Simulation summary

ScZrNi2Al4 [Amm2] by r²SCAN -> resistivity at 300 K (a) 63 μΩ cm, resistivity at 300 K (b) 12 μΩ cm, resistivity at 300 K (c) 16 μΩ cm
rhombohedral ZrMgO3 [R-3, no. 148], 600 K by r²SCAN -> frequency below which heat is carried in 100 nm grains (50%) 95 cm-1, frequency below which heat is carried in 100 nm grains (90%) 307 cm-1
monoclinic ZrO2, neutral Zr vacancy (VZr), zirconium chemical potential at its upper limit by r²SCAN -> change of net moment 0.0 μB
orthorhombic BiMg2O6As [Cmcm, no. 63] by r²SCAN -> hole mass (along a) 1.6 m_e, hole mass (along c) 4.5 m_e, hole mass (along b) 17 m_e
AlB2-type NbB2 [P6/mmm], +0.8% biaxial strain in the (10-10) plane by HSE06 -> lowest optical phonon at the zone centre (negative if imaginary) 413.6 cm⁻¹
orthorhombic BiAl2SbO8 [Immm, no. 71] by HSE06 -> volume 11 Å³/atom
tetragonal ZrMgSc2 [P4/mmm, no. 123], (101)-oriented surface, terminated by half a layer of Zr, with Sc beneath by r²SCAN -> outer atoms move out from slab middle (Zr) -0.32 Å
rhombohedral Ag7Mg2Sr3 [R-3m, no. 166] by r²SCAN -> nearest neighbours (Mg–Ag) 2.80 Å, nearest neighbours (Ag–Ag) 2.90 Å, nearest neighbours (Sr–Ag) 3.39 Å, nearest neighbours (Sr–Mg) 3.43 Å
Mg4InGa3 [P4/mmm] by r²SCAN -> electrons per atom (filled shells, In 5s) 1.5, band centre from the Fermi level (filled shells, In 5s) -5.52 eV, electrons per atom (filled shells, In 5p) 2.8, band centre from the Fermi level (filled shells, In 5p) -3.12 eV, electrons per atom (filled shells, Ga 4s) 1.6, band centre from the Fermi level (filled shells, Ga 4s) -5.83 eV
monoclinic ScCsP2S7 [C2, no. 5] by r²SCAN+rVV10 -> shear modulus 10.7 GPa, Young's modulus 27.2 GPa, Poisson ratio 0.27, density 2.74 g/cm³, hydrostatic bulk modulus 17.5 GPa, universal anisotropy index 2.6
rhombohedral ScYO2 [R-3m, no. 166], (01-12)-oriented surface by RPBE -> adsorption energy of O by RPBE -3.13 eV
tetragonal Al3Co2 [I4/mmm, no. 139] by GGA-PBEsol -> current weighted mean free path at 300 K 10 nm, size of the currents spin polarisation 0.0 %
orthorhombic CuCsSe [Cmcm, no. 63], (100)-oriented surface, 5.4 Å thick layer by r²SCAN -> calculated smallest direct gap 1.498 eV
monoclinic Tl2CO3 [C2/m, no. 12], n-type carriers by HSE06 with spin–orbit coupling -> highest power factor over relaxation time (300 K) 7.0 ×10¹⁰ W/(m K² s), highest power factor over relaxation time (600 K) 21 ×10¹⁰ W/(m K² s), highest power factor over relaxation time (900 K) 37 ×10¹⁰ W/(m K² s)
tetragonal AuFeCa2N [P4/mmm, no. 123] by HSE06 -> calculated band gap 0.0 eV
hexagonal TiB2 by r²SCAN -> thermal pressure at 300 K (a) 3.5 MPa/K, thermal pressure at 300 K (b) 3.5 MPa/K, thermal pressure at 300 K (c) 4.1 MPa/K
Pb0.5Sr0.5HfO3/KTaO3, pseudomorphic on KNbO3(001) by a dielectric-dependent hybrid with spin–orbit coupling -> hole barrier from the first layer into the second 0.956 eV, calculated first layer's gap 3.891 eV, calculated second layer's gap 3.755 eV
monoclinic GaCaH5 [P21, no. 4], +2% (001) biaxial strain by GGA-PBEsol -> lowest optical phonon at the zone centre (negative if imaginary) 53.67 cm⁻¹
MgVO3 [Cmcm], V 2p core level, reference: vanadium, in space group 229 by r²SCAN -> initial state part of the shift 1.20 eV
SrPd2Ga3 [Cmcm] by r²SCAN -> elastic constant (C11) 103 GPa, elastic constant (C12) 71.9 GPa, elastic constant (C13) 50.9 GPa, elastic constant (C22) 134 GPa, elastic constant (C23) 72.3 GPa, elastic constant (C33) 156 GPa
orthorhombic Nb2ScC3 [Pnma, no. 62] by r²SCAN -> bulk modulus 266 GPa
rhombohedral Ga4ZnAs4S [R3m, no. 160], 600 K by r²SCAN -> lattice thermal conductivity 9.2 W/(m K), isotopically pure lattice thermal conductivity 9.3 W/(m K), lattice thermal conductivity in 100 nm grains 5.0 W/(m K), lattice thermal diffusivity 5.0 mm²/s, isochoric heat capacity 1.83 MJ/(m³ K), heat capacity weighted anharmonic linewidth percent of frequency 2.3
monoclinic Ga3PdMg3 [C2/m, no. 12] by r²SCAN -> states at the Fermi level per eV per atom of its element (Pd 4d) 0.12, states at the Fermi level per eV per atom of its element (Ga 4s) 0.058, states at the Fermi level per eV per atom of its element (Ga 4p) 0.35
HgTe [F-43m], (111) surface, ending in Hg over Te by r²SCAN+rVV10 -> work function 3.2 eV; vs experiment: HgTe (F-43m): work function = 5.9 eV